First-principles data

Li4FeIrO6 [C2, #5]; r²SCAN+SOC; Fe orbital moment for magnetization along [0.94 0 1]: 0.023 μB; Ir orbital moment for magnetization along [0.94 0 1]: 0.224 μB; Fe orbital moment for magnetization along the b axis: 0.033 μB; Ir orbital moment for magnetization along the b axis: 0.233 μB
NiTi2S4 [C2/m, #12]; r²SCAN+SOC; Ni orbital moment for magnetization along the b axis: 0.053 μB; Ti orbital moment for magnetization along the b axis: -0.002 μB
quaternary Heusler MnCoNiSn; r²SCAN+SOC; Mn orbital moment for magnetization along the a axis: 0.013 μB; Co orbital moment for magnetization along the a axis: 0.052 μB; Ni orbital moment for magnetization along the a axis: 0.033 μB
CuMoTeO6 [P2_12_12, #18]; r²SCAN+SOC; Cu orbital moment for magnetization along the c axis: 0.034 μB; Cu orbital moment for magnetization along the a axis: 0.052 μB